Computed values

crystal, symmetry, functional, result
ZrTi6Ge4, "R-3m, rhombohedral", r²SCAN, unit cell volume (hexagonal axes) 549.1 Å³; number of atoms in the cell 33; volume per atom 16.64 Å³
rock-salt PbSe, Fm-3m, CHGNet 0.3.0 (machine-learned potential), unit cell volume 240.4 Å³; number of atoms in the cell 8; volume per atom 30.04 Å³
NaAlSi, "P63/mmc, hexagonal", r²SCAN, unit cell volume 140.2 Å³; number of formula units Z 2; volume per atom 23.37 Å³
LaSn2, Cmmm, r²SCAN, unit cell volume 356.4 Å³; number of atoms in the cell 12; volume per atom 29.70 Å³
Li3Ir, "Fm-3m, cubic", GGA-PBE, unit cell volume 213.1 Å³; number of formula units Z 4
LiZnP, "P63mc, hexagonal", r²SCAN, unit cell volume (Z = 2) 89.82 Å³
MnO2, "P42nm, tetragonal", PET-OMat-S (machine-learned potential), unit cell volume 58.58 Å³; number of formula units Z 2
Hf2PS2, P-3m1, r²SCAN+rVV10, unit cell volume 103.1 Å³; number of atoms in the cell 5; volume per atom 20.62 Å³
ZrSe2I2, "C2/m, monoclinic", r²SCAN+D3(BJ), unit cell volume 654.7 Å³; number of atoms in the cell 20
PdNiCu, "I4mm, tetragonal", EAM (force field), unit cell volume (Z = 2) 76.29 Å³
K3Mn2As2F13, "C2/m, monoclinic", r²SCAN+U, unit cell volume 616.0 Å³; number of formula units Z 2
MgV2O2F8, "C2/m, monoclinic", r²SCAN+D3(BJ), unit cell volume (26 atoms) 362.1 Å³
HfNi5, "Cmmm, orthorhombic", PET-OMAD-S (machine-learned potential), unit cell volume (Z = 2) 141.1 Å³
ScAsSe3, "P21/m, monoclinic", PET-OMAD-S (machine-learned potential), unit cell volume (Z = 2) 237.4 Å³; volume per atom 23.74 Å³
Sb2Se2BrCl, Cm, r²SCAN+D3(BJ), unit cell volume (24 atoms) 698.9 Å³
PbHgSe2, I-42d, HSE, unit cell volume 553.1 Å³; number of atoms in the cell 16
YZr3S6, "C2/m, monoclinic", r²SCAN+rVV10, unit cell volume 435.0 Å³; number of atoms in the cell 20
Ga4SbBi3, "R3m, rhombohedral", PET-OMat-S (machine-learned potential), unit cell volume (hexagonal axes) 789.2 Å³; number of atoms in the cell 24; volume per atom 32.88 Å³
Pb3I2Br4, "P-3m1, trigonal", r²SCAN+rVV10, unit cell volume 337.6 Å³; number of atoms in the cell 9
WSbCl, "P-6m2, hexagonal", rev-vdW-DF2, unit cell volume (Z = 2) 125.8 Å³
Na3HgF6, "R3, rhombohedral", PET-MAD-S 1.6 (machine-learned potential), "unit cell volume (hexagonal axes, Z = 3) 426.3 Å³"
Al4PAs2Sb, "Cm, monoclinic", GGA-PBE, unit cell volume 395.2 Å³; number of formula units Z 2
BaPCl, "I4mm, tetragonal", optB88-vdW, unit cell volume 192.5 Å³; number of formula units Z 2; volume per atom 32.08 Å³
velikite (Cu2HgSnS4), -, MS1, unit cell volume (Z = 2) 344.2 Å³